LaInBr in R-3m | r2SCAN+rVV10 | mean atoms-in-molecules (AIM) basin volume for La 25.0 Å^3 | mean atoms-in-molecules (AIM) basin volume for In 31.4 Å^3 | mean atoms-in-molecules (AIM) basin volume for Br 39.2 Å^3
monoclinic C₁₀H₆Cl₆CuN₂ in No. 15 | r2SCAN+rVV10 | mean atoms-in-molecules (AIM) basin volume for Cu 12.4 Å^3 | mean atoms-in-molecules (AIM) basin volume for C 9.8 Å^3 | mean atoms-in-molecules (AIM) basin volume for N 12.2 Å^3 | mean atoms-in-molecules (AIM) basin volume for H 5.8 Å^3 | mean atoms-in-molecules (AIM) basin volume for Cl 30.3 Å^3
tetragonal Au₇InGe₂ in No. 139 | r2SCAN meta-GGA | mean atoms-in-molecules (AIM) basin volume for Au 21.0 Å^3 | mean atoms-in-molecules (AIM) basin volume for In 15.6 Å^3 | mean atoms-in-molecules (AIM) basin volume for Ge 13.9 Å^3
trigonal Rb₃AgPu₂O₉ in No. 164 | r2SCAN+U | mean atoms-in-molecules (AIM) basin volume for Rb 22.5 Å^3 | mean atoms-in-molecules (AIM) basin volume for Ag 17.1 Å^3 | mean atoms-in-molecules (AIM) basin volume for Pu 13.2 Å^3 | mean atoms-in-molecules (AIM) basin volume for O 14.1 Å^3
monoclinic Ba₈Sr₂Au in No. 12 | r2SCAN meta-GGA | mean atoms-in-molecules (AIM) basin volume for Ba 58.6 Å^3 | mean atoms-in-molecules (AIM) basin volume for Sr 70.2 Å^3 | mean atoms-in-molecules (AIM) basin volume for Au 49.2 Å^3
La6Mg23As in Fm-3m | r2SCAN meta-GGA | mean atoms-in-molecules (AIM) basin volume for La 29.2 Å^3 | mean atoms-in-molecules (AIM) basin volume for Mg 25.1 Å^3 | mean atoms-in-molecules (AIM) basin volume for As 34.1 Å^3
Ca2Co2Rh2IrB4 in Fmmm | r2SCAN meta-GGA | mean atoms-in-molecules (AIM) basin volume for Ca 12.7 Å^3 | mean atoms-in-molecules (AIM) basin volume for Co 12.4 Å^3 | mean atoms-in-molecules (AIM) basin volume for Rh 17.3 Å^3 | mean atoms-in-molecules (AIM) basin volume for Ir 22.0 Å^3 | mean atoms-in-molecules (AIM) basin volume for B 8.8 Å^3
tetragonal V₃WCr₂ in No. 123 | r2SCAN meta-GGA | mean atoms-in-molecules (AIM) basin volume for V 11.1 Å^3 | mean atoms-in-molecules (AIM) basin volume for W 18.8 Å^3 | mean atoms-in-molecules (AIM) basin volume for Cr 14.0 Å^3
rhombohedral PaPu₂Zn₆ in No. 166 | r2SCAN meta-GGA | mean atoms-in-molecules (AIM) basin volume for Pa 22.1 Å^3 | mean atoms-in-molecules (AIM) basin volume for Pu 21.1 Å^3 | mean atoms-in-molecules (AIM) basin volume for Zn 17.1 Å^3
monoclinic C₅H₄ClNO₂ in No. 14 | r2SCAN+rVV10 | mean atoms-in-molecules (AIM) basin volume for C 8.6 Å^3 | mean atoms-in-molecules (AIM) basin volume for H 4.0 Å^3 | mean atoms-in-molecules (AIM) basin volume for O 16.2 Å^3 | mean atoms-in-molecules (AIM) basin volume for N 13.1 Å^3 | mean atoms-in-molecules (AIM) basin volume for Cl 30.6 Å^3
Hf8C4ON3 in R-3m | r2SCAN meta-GGA | mean atoms-in-molecules (AIM) basin volume for Hf 11.2 Å^3 | mean atoms-in-molecules (AIM) basin volume for C 13.5 Å^3 | mean atoms-in-molecules (AIM) basin volume for O 11.6 Å^3 | mean atoms-in-molecules (AIM) basin volume for N 12.7 Å^3
tetragonal Ba₃Mn₂O₆ in No. 139 | r2SCAN+U | mean atoms-in-molecules (AIM) basin volume for Ba 22.6 Å^3 | mean atoms-in-molecules (AIM) basin volume for Mn 9.8 Å^3 | mean atoms-in-molecules (AIM) basin volume for O 13.7 Å^3
tetragonal CrRh₄AuGa₂ in No. 123 | r2SCAN meta-GGA | mean atoms-in-molecules (AIM) basin volume for Cr 9.4 Å^3 | mean atoms-in-molecules (AIM) basin volume for Rh 15.8 Å^3 | mean atoms-in-molecules (AIM) basin volume for Au 17.4 Å^3 | mean atoms-in-molecules (AIM) basin volume for Ga 11.3 Å^3
BiFe2Si2O9 in P1 | r2SCAN+U+rVV10 | mean atoms-in-molecules (AIM) basin volume for Bi 21.8 Å^3 | mean atoms-in-molecules (AIM) basin volume for Fe 7.2 Å^3 | mean atoms-in-molecules (AIM) basin volume for Si 2.7 Å^3 | mean atoms-in-molecules (AIM) basin volume for O 14.7 Å^3
cubic Rb₂AgFeF₆ in No. 225 | r2SCAN+U | mean atoms-in-molecules (AIM) basin volume for Rb 24.8 Å^3 | mean atoms-in-molecules (AIM) basin volume for Ag 18.2 Å^3 | mean atoms-in-molecules (AIM) basin volume for Fe 7.2 Å^3 | mean atoms-in-molecules (AIM) basin volume for F 14.6 Å^3
triclinic C₁₈H₁₃N₃ in No. 2 | r2SCAN+rVV10 | mean atoms-in-molecules (AIM) basin volume for C 10.0 Å^3 | mean atoms-in-molecules (AIM) basin volume for H 6.6 Å^3 | mean atoms-in-molecules (AIM) basin volume for N 16.3 Å^3
hexagonal Nb₂Si in No. 189 | r2SCAN meta-GGA | mean atoms-in-molecules (AIM) basin volume for Nb 15.7 Å^3 | mean atoms-in-molecules (AIM) basin volume for Si 18.1 Å^3
monoclinic CoRh₂Ga₈ in No. 12 | r2SCAN meta-GGA | mean atoms-in-molecules (AIM) basin volume for Co 13.5 Å^3 | mean atoms-in-molecules (AIM) basin volume for Rh 18.1 Å^3 | mean atoms-in-molecules (AIM) basin volume for Ga 14.5 Å^3
trigonal NaNiFeF₆ in No. 163 | r2SCAN+U | mean atoms-in-molecules (AIM) basin volume for Na 8.4 Å^3 | mean atoms-in-molecules (AIM) basin volume for Ni 8.9 Å^3 | mean atoms-in-molecules (AIM) basin volume for Fe 7.2 Å^3 | mean atoms-in-molecules (AIM) basin volume for F 14.8 Å^3
monoclinic La₂GaSn₂ in No. 12 | r2SCAN meta-GGA | mean atoms-in-molecules (AIM) basin volume for La 25.5 Å^3 | mean atoms-in-molecules (AIM) basin volume for Ga 24.2 Å^3 | mean atoms-in-molecules (AIM) basin volume for Sn 35.8 Å^3
YSc4Rh5 in P4/mmm | r2SCAN meta-GGA | mean atoms-in-molecules (AIM) basin volume for Y 14.2 Å^3 | mean atoms-in-molecules (AIM) basin volume for Sc 10.2 Å^3 | mean atoms-in-molecules (AIM) basin volume for Rh 23.4 Å^3
orthorhombic NaNb₃O₈ in No. 72 | r2SCAN meta-GGA | mean atoms-in-molecules (AIM) basin volume for Na 8.4 Å^3 | mean atoms-in-molecules (AIM) basin volume for Nb 8.8 Å^3 | mean atoms-in-molecules (AIM) basin volume for O 12.4 Å^3
trigonal K₂Cd₂Si₂O₇ in No. 162 | r2SCAN meta-GGA | mean atoms-in-molecules (AIM) basin volume for K 17.0 Å^3 | mean atoms-in-molecules (AIM) basin volume for Cd 13.7 Å^3 | mean atoms-in-molecules (AIM) basin volume for Si 2.9 Å^3 | mean atoms-in-molecules (AIM) basin volume for O 14.6 Å^3
rhombohedral Sr₂CaGa₂ in No. 166 | r2SCAN meta-GGA | mean atoms-in-molecules (AIM) basin volume for Sr 22.8 Å^3 | mean atoms-in-molecules (AIM) basin volume for Ca 20.4 Å^3 | mean atoms-in-molecules (AIM) basin volume for Ga 43.3 Å^3
C8H8Cl2Pt in P21/c | r2SCAN+rVV10 | mean atoms-in-molecules (AIM) basin volume for Pt 18.4 Å^3 | mean atoms-in-molecules (AIM) basin volume for C 9.9 Å^3 | mean atoms-in-molecules (AIM) basin volume for H 5.9 Å^3 | mean atoms-in-molecules (AIM) basin volume for Cl 30.8 Å^3
tetragonal K₃ReH₈ in No. 121 | r2SCAN meta-GGA | mean atoms-in-molecules (AIM) basin volume for K 21.5 Å^3 | mean atoms-in-molecules (AIM) basin volume for Re 16.3 Å^3 | mean atoms-in-molecules (AIM) basin volume for H 9.5 Å^3
tetragonal SrCaSn₆ in No. 123 | r2SCAN meta-GGA | mean atoms-in-molecules (AIM) basin volume for Sr 18.8 Å^3 | mean atoms-in-molecules (AIM) basin volume for Ca 14.5 Å^3 | mean atoms-in-molecules (AIM) basin volume for Sn 31.2 Å^3
Na2SrEuF8 in I-4m2 | r2SCAN meta-GGA | mean atoms-in-molecules (AIM) basin volume for Na 8.3 Å^3 | mean atoms-in-molecules (AIM) basin volume for Sr 15.8 Å^3 | mean atoms-in-molecules (AIM) basin volume for Eu 13.4 Å^3 | mean atoms-in-molecules (AIM) basin volume for F 15.2 Å^3
triclinic C₂₀H₁₂Br₂N₂ in No. 2 | r2SCAN+rVV10 | mean atoms-in-molecules (AIM) basin volume for C 10.5 Å^3 | mean atoms-in-molecules (AIM) basin volume for H 6.7 Å^3 | mean atoms-in-molecules (AIM) basin volume for N 16.2 Å^3 | mean atoms-in-molecules (AIM) basin volume for Br 35.8 Å^3
monoclinic HfZrTiNi₂Pd₂As₄ in No. 6 | r2SCAN meta-GGA | mean atoms-in-molecules (AIM) basin volume for Hf 13.5 Å^3 | mean atoms-in-molecules (AIM) basin volume for Zr 13.8 Å^3 | mean atoms-in-molecules (AIM) basin volume for Ti 10.5 Å^3 | mean atoms-in-molecules (AIM) basin volume for Ni 13.0 Å^3 | mean atoms-in-molecules (AIM) basin volume for Pd 18.7 Å^3 | mean atoms-in-molecules (AIM) basin volume for As 20.7 Å^3
cubic CrV₂O₇ in No. 205 | r2SCAN+U | mean atoms-in-molecules (AIM) basin volume for Cr 6.6 Å^3 | mean atoms-in-molecules (AIM) basin volume for V 7.8 Å^3 | mean atoms-in-molecules (AIM) basin volume for O 17.4 Å^3
tetragonal CrCo₂Ni in No. 123 | r2SCAN meta-GGA | mean atoms-in-molecules (AIM) basin volume for Cr 9.8 Å^3 | mean atoms-in-molecules (AIM) basin volume for Co 11.4 Å^3 | mean atoms-in-molecules (AIM) basin volume for Ni 11.8 Å^3